At the LDA level, SnSiO4 (space group I-4) shows a unit cell volume (12 atoms) of 190.0 Å³ and a volume per atom of 15.84 Å³.
At the PBE+rVV10L level, fluorite-type tin dioxide shows a unit cell volume (Z = 4) of 135.1 Å³.
At the PBEsol level, rutile VO2 (space group P42/mnm) shows a cell volume V (6 atoms) of 57.66 Å³.
According to r2SCAN, MgPd8Cu2 (space group C2/m) has a cell volume (22 atoms) of 317.5 Å³.